## GdTmAg2Te4 (Cmm2)
r2SCAN+rVV10 results
ΔE<sub>f</sub>: -1.06 eV/atom